Simulation summary

KAs₄O₆I [P6/mmm, hexagonal] by r2SCAN+rVV10 -> shear modulus 21.1 GPa, tensile modulus 54.6 GPa, Poisson coefficient 0.30, ρ_calc 4.29 g/cm^3, inverse volume compressibility 30.4 GPa, A^U 10
Sr₄Mg₃Rh₂ [C2/m, monoclinic] by DFT (r2SCAN) -> shear modulus 13.9 GPa, tensile modulus 35.5 GPa, Poisson coefficient 0.28, ρ_calc 3.80 g/cm^3, inverse volume compressibility 26.2 GPa, A^U 0.88
SrNiN3 [C2/m] by DFT (r2SCAN) -> shear modulus 14.4 GPa, tensile modulus 39.1 GPa, Poisson coefficient 0.35, ρ_calc 3.69 g/cm^3, inverse volume compressibility 42.3 GPa, A^U 3.1
ordered K₁.₈Na₀.₂NiO₂ [I4, tetragonal] by r2SCAN+U -> shear modulus 17 GPa, tensile modulus 43 GPa
Sc6Ge2AsTe3 [C2/m] by DFT (r2SCAN) -> shear modulus 49.3 GPa, tensile modulus 121 GPa, Poisson coefficient 0.23, ρ_calc 5.20 g/cm^3, inverse volume compressibility 74.9 GPa, A^U 0.38
beta-dimolybdenum nitride by DFT (r2SCAN) -> shear modulus 94 GPa, tensile modulus 257 GPa [experiment: Mo2N (fcc, Fm-3m): Young's modulus 401 GPa (film, nanoindentation)]
Li₃P₁₁ [R3, rhombohedral] by r2SCAN+rVV10 -> shear modulus 6 GPa, tensile modulus 15 GPa
Sr₂Sc₄As₃O₂ [I4/mmm, tetragonal] by DFT (r2SCAN) -> shear modulus 51.3 GPa, tensile modulus 127 GPa, Poisson coefficient 0.23, ρ_calc 4.63 g/cm^3, inverse volume compressibility 75.1 GPa, A^U 0.29